According to SOGGA, Ga₆As₄PSb (P1) (remark: doubtful: it includes the strain energy of another functional's geometry) has an energy of mixing from Ga6P5Sb and Ga6As5Sb in the Cm structure of 7.611 meV/atom.